First-principles data

TiGeSi2O8 [#44] | r2SCAN meta-GGA | volume of the unit cell (Z = 2): 212.5 Å³